Calculated properties

Within HSE06 hybrid DFT, CuLiSc$_{2}$Se$_{4}$ in I$\bar{4}$2m is found to have a lowest Γ-point phonon frequency excluding acoustic modes (imaginary reported as negative) of 60.24 cm⁻¹.
Within r2SCAN meta-GGA, Ag$_{2}$La$_{3}$Sn$_{4}$ in C2/m is found to have a Drude plasma energy ħΩ_p of 2.62 eV, a v$_{F}$,rms of 4.39 ×10⁵ m/s, a resistivity–mean free path product (ρλ) of 35.1 ×10⁻¹⁶ Ω m², a smallest intraband plasma frequency of 1.83 eV, a plasma frequency along the direction where it is highest of 3.19 eV and a best-axis ρλ of 27.4 ×10⁻¹⁶ Ω m².
BaFeIrO6 in P312 was studied in HSE06 hybrid DFT, where its calculated minimum vertical gap between the valence and conduction bands equals 0.87 eV.
Within PET-OMAD-S (machine-learned potential), NO$_{2}$SrTa in I4cm is found to have a C$_{44}$ of 106.1 GPa, a max. Γ phonon freq. (computed cell) of 910.1 cm⁻¹, a Hill-averaged Poisson ratio of 0.219, a v$_{L}$ (polycrystal) of 5.926 km s⁻¹, an isotropic aggregate V$_{S}$ of 3.556 km s⁻¹ and a Θ$_{D}$ (elastic) of 498.6 K.
As$_{2}$H$_{2}$KO$_{8}$Sc in C2/c was studied in r2SCAN meta-GGA, where its Bader volume averaged over K sites equals 20.4 Å³, its Bader volume averaged over Sc sites equals 8.3 Å³, its Bader volume averaged over H sites equals 1.6 Å³, its Bader volume averaged over As sites equals 7.8 Å³ and its Bader volume averaged over O sites equals 17.1 Å³.
Al$_{3}$Ir$_{2}$ in P$\bar{3}$m1 was studied in DFT (PBEsol), where its ΔH$_{f}$ equals -0.74 eV/atom.
Br$_{6}$Fr$_{2}$KLa in Fm$\bar{3}$m was studied in r²SCAN+rVV10 shifted to the HSE06 gap, where its direct-transition absorption onset at α = 10 × 10⁴ cm⁻¹ equals 5.50 eV, its direct absorption coefficient at 589 nm equals 0.00 per μm and its limiting efficiency of a 0.5-micrometre-thick solar cell based on the direct absorption spectrum equals 0.0 %.
C$_{3}$H$_{5}$N$_{9}$ in P$\bar{1}$ (biaxial ε$_{∥}$ = +3%, (001) plane) was studied in optB88-vdW, where its calculated direct band gap equals 3.430 eV.
AgAuIn$_{2}$Ni in P3m1 was studied in r2SCAN meta-GGA, where its lowest Γ-point phonon frequency excluding acoustic modes (imaginary reported as negative) equals 59.65 cm⁻¹.
Electron transport in CaSe$_{5}$Sn$_{4}$ in Immm was studied in r²SCAN with spin–orbit coupling (remark: The undoped crystal's own electrons and holes change the coefficient by 10 μV/K or more up to 10¹⁸ per cm³ at 300 K, up to 10¹⁹ at 600 K and up to 10²⁰ at 900 K, and the second set's often at heavier doping and lower temperature too. Those values, of which some even have their sign reversed, hang on the gap, and on giving electrons and holes the same relaxation time. r2SCAN usually makes a gap too narrow. HSE06 gives these bands a gap of 0.23 eV), where its absolute Seebeck coefficient S(T = 300 K) at doping level N = 1e+18 cm⁻³ equals -275 μV/K, its absolute Seebeck coefficient S(T = 300 K) at doping level N = 1e+19 cm⁻³ equals -205 μV/K, its absolute Seebeck coefficient S(T = 300 K) at doping level N = 1e+20 cm⁻³ equals -89 μV/K and its absolute Seebeck coefficient S(T = 300 K) at doping level N = 1e+21 cm⁻³ equals -35 μV/K.
CsCuS$_{4}$U in P2$_{1}$/m was studied in r²SCAN+rVV10, where its avg. Bader charge (Cs) equals 0.81 e, its avg. Bader charge (Cu) equals 0.52 e, its avg. Bader charge (U) equals 2.14 e and its avg. Bader charge (S) equals -0.87 e.
Within optB88-vdW, Bi incorporated on the Pb sublattice (BiPb) (site 2 of 5) in Pb$_{5}$Se$_{2}$Sn$_{2}$Te$_{5}$ in Cm (substitution level 1/15) (remark: doubtful: it includes the strain energy of another functional's geometry) is found to have a substitution energy of 1.10 eV.
Br$_{6}$LiPb$_{2}$ in Pnnm was studied in r²SCAN+rVV10, where its hyperbolic spectral bandwidth Δ(ħω) equals 0.09 eV and its mean imaginary part of the interband dielectric function from 800 to 2500 nm equals 1.8.
Within r2SCAN meta-GGA, BaNd2BeO5 in P21/c is found to have an electron effective mass at 5° from [101] of 1.1 m_0, an effective mass of electrons along the crystallographic b axis of 1.2 m_0 and an electron effective mass at 10° from [10$\bar{1}$] of 1.6 m_0.
Within r2SCAN meta-GGA, In$_{2}$LaPd in Cmcm is found to have a ΔH$_{f}$ of -0.77 eV/atom.
CaF$_{6}$Pd in R$\bar{3}$ was studied in r2SCAN meta-GGA, where its highest polar LO phonon frequency equals 662 cm⁻¹.